Simulation summary

## Mg2CdPr [Fm-3m]
PBEsol results
remark: another spin order may be lower
magnetic moment per formula unit: 2.4 μB

## NaMnBi intermetallic [P4/nmm, no. 129]
r2SCAN+rVV10 results
magnetic moment per formula unit: 0.00 μB

## LiSnP (lithium tin phosphide) [R$\bar{3}$m, no. 166]
r2SCAN+rVV10 results
magnetic moment per formula unit: 0.00 μB

## Pt$_5$Si$_9$ (platinum silicide) [P6$_3$/mmc, no. 194]
r2SCAN results
magnetic moment per formula unit: 0.00 μB

## Li$_2$GaAlO$_4$ (lithium gallium aluminum oxide) [R$\bar{3}$m, no. 166]
HSE06 results
magnetic moment per formula unit: 0.00 μB

## FeCoB (iron cobalt boride) [P4/mbm, no. 127]
r2SCAN results
magnetic moment per formula unit: 3.73 μB

## NiHfO$_3$ (nickel hafnium oxide) [R$\bar{3}$, no. 148]
AM05 results
remark: other calculations of this phase find no net moment
magnetic moment per formula unit: 2.0 μB

## Gd2In [P63/mmc]
PBEsol results
magnetic moment per formula unit: 15.00 μB

## PdCo$_8$ intermetallic [I4/mmm, no. 139]
PBEsol results
magnetic moment per formula unit: 13.57 μB

## Ba2AgPuO6 [I4/m]
r2SCAN+U results
magnetic moment per formula unit: 0.00 μB

## MgCoAu [Amm2]
r2SCAN results
remark: another spin order may be lower
magnetic moment per formula unit: 1.84 μB

## TaSe$_2$Cl$_2$ [C2/m, no. 12]
r2SCAN+rVV10 results
magnetic moment per formula unit: 0.00 μB